First-principles data

We ran r²SCAN+rVV10 on SnMoO3 (P-1) and found that its cell volume V (30 atoms) is 447.3 Å³.